Simulation summary

r²SCAN+rVV10 run on Rb₂PbHg₂Te₄ [C2/m, #12] finished: electrons per atom (filled shells, Rb 4p) = 6.0, band centre from the valence band top (filled shells, Rb 4p) = -11.37 eV, electrons per atom (filled shells, Pb 6s) = 2.0, band centre from the valence band top (filled shells, Pb 6s) = -7.31 eV, electrons per atom (filled shells, Pb 6p) = 1.8, electrons per atom (filled shells, Hg 5d) = 10